Calculations on a cadmium monovacancy in stannite Ag2CdGeSe4 (in the growth limit that most favours this defect) with r²SCAN+rVV10 with HSE06 band edges yield an E_f(q = -2, EF = E_VBM) of 1.92 eV. With r²SCAN+rVV10 with HSE06 band edges, we obtain for C on As's site in chalcopyrite CdSnAs2 (space group I-42d) (in the growth that favours it most) an E_f(q = 0, EF = E_VBM) of 3.00 eV and an E_f(q = -1, EF = E_VBM) of 3.02 eV. With r²SCAN with HSE06 band edges, we obtain for Zr on Pr's site in BaPr2Sc2O7 (space group P42/mnm) (in the growth that favours it most) an E_f(q = +1, EF = E_VBM) of -2.98 eV, an E_f(q = 0, EF = E_VBM) of 1.80 eV and an E_f(q = -1, EF = E_VBM) of 6.80 eV. Calculations on a phosphorus substitutional on sulfur in Ba2TiS4 (space group P2_1/m) (Wyck. 2e, frac. coords 0.63 0.25 0.95, defect's lowest-energy growth limit) with r²SCAN+rVV10 with HSE06 band edges yield an E_f(q = +3, EF = E_VBM) of -0.86 eV, an E_f(q = +2, EF = E_VBM) of 0.00 eV, an E_f(q = +1, EF = E_VBM) of 0.43 eV, an E_f(q = 0, EF = E_VBM) of 2.05 eV and an E_f(q = -1, EF = E_VBM) of 3.47 eV. With r²SCAN+rVV10 with HSE06 band edges, we obtain for a tin substitutional on antimony in BiSbTe3 (space group R3m) (in the growth limit that most favours this defect) an E_f(q = 0, EF = E_VBM) of 0.24 eV and an E_f(q = -1, EF = E_VBM) of 0.24 eV. With r²SCAN with HSE06 band edges, we obtain for C on P's site in RuP3 (space group P-1) (site 2i at 0.16 0.78 0.34, in the growth that favours it most) an E_f(q = 0, EF = E_VBM) of 2.79 eV and an E_f(q = -1, EF = E_VBM) of 2.83 eV. Calculations on interstitial calcium in barytocalcite Ba0.5Ca0.5CO3 (in the growth limit that most favours this defect) with r²SCAN with HSE06 band edges (remark: further charges may be stable) yield an E_f(q = +1, EF = E_VBM) of 2.02 eV and an E_f(q = 0, EF = E_VBM) of 6.11 eV. Calculations on a mercury antisite on the sulfur site in HgBeS2 (space group Pna2_1) (4a site, fractional coordinates 0.11, 0.16, 0.6, growth limit where the defect forms most readily) with r²SCAN with HSE06 band edges yield an E_f(q = +2, EF = E_VBM) of -0.89 eV, an E_f(q = 0, EF = E_VBM) of 3.06 eV, an E_f(q = -1, EF = E_VBM) of 5.55 eV, an E_f(q = -2, EF = E_VBM) of 8.10 eV, an E_f(q = -3, EF = E_VBM) of 10.97 eV and an E_f(q = -4, EF = E_VBM) of 13.82 eV. Calculations on Zn on Ge's site in diamond-cubic Ge (space group Fd-3m) (in the growth that favours it most) with r²SCAN with HSE06 band edges (remark: further charges may be stable) yield an E_f(q = -1, EF = E_VBM) of 1.17 eV and an E_f(q = -2, EF = E_VBM) of 1.44 eV. With r²SCAN with HSE06 band edges, we obtain for a chlorine substitutional on oxygen in NASICON-type RbZr2(PO4)3 (Wyckoff position 36f (0.05, 0.21, 0.2), at the chemical potential limit most favorable to the defect) an E_f(q = +1, EF = E_VBM) of -1.90 eV, an E_f(q = 0, EF = E_VBM) of 2.82 eV and an E_f(q = -1, EF = E_VBM) of 6.46 eV. With r²SCAN+rVV10 with HSE06 band edges, we obtain for a strontium substitutional on silver in BaAgAs (space group P6_3/mmc) (in the growth limit that most favours this defect) an E_f(q = +1, EF = E_VBM) of 1.20 eV and an E_f(q = 0, EF = E_VBM) of 1.88 eV. With r²SCAN with HSE06 band edges, we obtain for a copper substitutional on zinc in zinc-blende ZnSe (in the growth limit that most favours this defect) (remark: further charges may be stable) an E_f(q = 0, EF = E_VBM) of 0.25 eV and an E_f(q = -1, EF = E_VBM) of 1.37 eV. Calculations on a fluorine substitutional on sulfur in Sr2Bi2O2S3 (space group C2/m) (4i, frac. coords. 0.37 0 0.29, growth conditions minimizing the defect's E_form) with r²SCAN with HSE06 band edges (remark: further charges may be stable) yield an E_f(q = 0, EF = E_VBM) of 1.59 eV and an E_f(q = -1, EF = E_VBM) of 2.88 eV. With r²SCAN with HSE06 band edges, we obtain for a lithium monovacancy in LiAuF4 (space group C2/c) (in the growth limit that most favours this defect) (remark: further charges may be stable) an E_f(q = 0, EF = E_VBM) of 0.96 eV and an E_f(q = -1, EF = E_VBM) of 2.63 eV. With r²SCAN+rVV10 with HSE06 band edges, we obtain for Se on Cl's site in Cs5Nb2S4Cl9 (space group Immm) (site 8l at 0 0.25 0.13, in the growth that favours it most) (remark: further charges may be stable) an E_f(q = 0, EF = E_VBM) of 0.90 eV and an E_f(q = -1, EF = E_VBM) of 2.40 eV. Calculations on interstitial oxygen in Y3ScO6 (space group R-3) (in the growth limit that most favours this defect) with r²SCAN with HSE06 band edges yield an E_f(q = +2, EF = E_VBM) of 1.09 eV, an E_f(q = +1, EF = E_VBM) of 1.09 eV, an E_f(q = 0, EF = E_VBM) of 1.98 eV, an E_f(q = -1, EF = E_VBM) of 4.84 eV and an E_f(q = -2, EF = E_VBM) of 6.85 eV. Calculations on interstitial H in Sr2MgGe2O7 (space group P-421m) (in the growth that favours it most) with r²SCAN with HSE06 band edges (remark: further charges may be stable) yield an E_f(q = +1, EF = E_VBM) of -2.34 eV and an E_f(q = -1, EF = E_VBM) of 5.69 eV. Calculations on Pm on Cu's site in Cu2SiSeS2 (space group Imm2) (in the growth that favours it most) with r²SCAN with HSE06 band edges (remark: further charges may be stable) yield an E_f(q = +2, EF = E_VBM) of 1.83 eV, an E_f(q = +1, EF = E_VBM) of 2.91 eV and an E_f(q = 0, EF = E_VBM) of 3.96 eV. With r²SCAN+rVV10 with HSE06 band edges, we obtain for a fluorine substitutional on sulfur in Sr3TeS2 (space group Immm) (in the growth limit that most favours this defect) an E_f(q = +1, EF = E_VBM) of -1.47 eV and an E_f(q = 0, EF = E_VBM) of 1.14 eV. With r²SCAN+rVV10 with HSE06 band edges, we obtain for Te vacancy in BiSb3Te6 (space group R3m) (site 3a at 0 0 0.91, in the growth that favours it most) (remark: further charges may be stable) an E_f(q = +2, EF = E_VBM) of 0.87 eV, an E_f(q = +1, EF = E_VBM) of 1.25 eV and an E_f(q = 0, EF = E_VBM) of 1.46 eV. Calculations on interstitial O in Ba3P6O6N8 (space group P-3) (in equilibrium with the phases into which the crystal would decompose) with r²SCAN with HSE06 band edges yield an E_f(q = +1, EF = E_VBM) of 3.67 eV, an E_f(q = -1, EF = E_VBM) of 6.20 eV and an E_f(q = -2, EF = E_VBM) of 8.00 eV. With r²SCAN with HSE06 band edges, we obtain for a sulfur antisite on the selenium site in Cu2ZnSiSe2S2 (space group C2) (in the growth limit that most favours this defect) an E_f(q = 0, EF = E_VBM) of 0.03 eV. With r²SCAN with HSE06 band edges, we obtain for Hf vacancy in HfTiO4 (space group P2/c) (in the growth that favours it most) an E_f(q = -3, EF = E_VBM) of 11.71 eV and an E_f(q = -4, EF = E_VBM) of 13.05 eV. With r²SCAN+rVV10 with HSE06 band edges, we obtain for a germanium antisite on the antimony site in GeSb4S7 (space group P2_1/m) (Wyck. 2e, frac. coords 0.85 0.25 0.45, defect's lowest-energy growth limit) (remark: further charges may be stable) an E_f(q = +1, EF = E_VBM) of 0.91 eV and an E_f(q = -1, EF = E_VBM) of 1.18 eV. With r²SCAN+rVV10 with HSE06 band edges, we obtain for the hydrogen interstitial in Cd3Te2Se (space group Cc) (in the growth limit that most favours this defect) an E_f(q = +1, EF = E_VBM) of 0.94 eV and an E_f(q = -1, EF = E_VBM) of 3.31 eV. Calculations on an aluminum antisite on the germanium site in topaz-type Al2GeO4F2 (in the growth limit that most favours this defect) with r²SCAN with HSE06 band edges (remark: further charges may be stable) yield an E_f(q = -1, EF = E_VBM) of 3.14 eV. Calculations on P on S's site in Y3ONS2 (space group C2/m) (site 4i at 0.36 0 0.53, in the growth that favours it most) with r²SCAN with HSE06 band edges yield an E_f(q = 0, EF = E_VBM) of 1.70 eV and an E_f(q = -1, EF = E_VBM) of 2.88 eV. With r²SCAN+rVV10 with HSE06 band edges, we obtain for an antimony antisite on the arsenic site in ordered LiBaSb0.5As0.5 (space group P-6m2) (in the growth limit that most favours this defect) an E_f(q = 0, EF = E_VBM) of 0.22 eV, an E_f(q = -1, EF = E_VBM) of 1.85 eV and an E_f(q = -2, EF = E_VBM) of 3.62 eV. Calculations on a nitrogen substitutional on tellurium in TlBiTe2 (space group R-3m) (in the growth limit that most favours this defect) with r²SCAN+rVV10 with HSE06 band edges yield an E_f(q = 0, EF = E_VBM) of 3.25 eV and an E_f(q = -1, EF = E_VBM) of 3.25 eV. Calculations on a zinc monovacancy in ordered Cd0.75Zn0.25Te (space group I-42m) (in the growth limit that most favours this defect) with r²SCAN+rVV10 with HSE06 band edges yield an E_f(q = +4, EF = E_VBM) of 2.62 eV, an E_f(q = +3, EF = E_VBM) of 2.06 eV, an E_f(q = +2, EF = E_VBM) of 1.88 eV, an E_f(q = +1, EF = E_VBM) of 1.85 eV, an E_f(q = 0, EF = E_VBM) of 1.81 eV and an E_f(q = -1, EF = E_VBM) of 2.14 eV. Calculations on a beryllium monovacancy in BeSnP2 (space group I-42d) (in the growth limit that most favours this defect) with r²SCAN with HSE06 band edges (remark: further charges may be stable) yield an E_f(q = +3, EF = E_VBM) of 2.07 eV, an E_f(q = +2, EF = E_VBM) of 1.25 eV, an E_f(q = +1, EF = E_VBM) of 1.57 eV, an E_f(q = 0, EF = E_VBM) of 2.24 eV, an E_f(q = -1, EF = E_VBM) of 3.15 eV and an E_f(q = -2, EF = E_VBM) of 4.02 eV. Calculations on a magnesium antisite on the germanium site in chalcopyrite MgGeSb2 (in the growth limit that most favours this defect) with r²SCAN+rVV10 with HSE06 band edges (remark: further charges may be stable) yield an E_f(q = -1, EF = E_VBM) of 1.53 eV and an E_f(q = -2, EF = E_VBM) of 1.75 eV.